Computed values

Within r²SCAN+U+rVV10, SrMn$_2$O$_4$ (strontium manganese oxide) (P2$_1$/c) is found to have a magnetic moment per formula unit of 0.00 μB.